Computed values

* MoSb2O6 (space group P-1): r2SCAN modulus of rigidity 33.1 GPa, E-modulus 80.6 GPa, Poisson's ratio 0.22, crystal density 5.60 g/cm^3, hydrostatic bulk modulus 46.9 GPa, universal anisotropy index A^U 0.45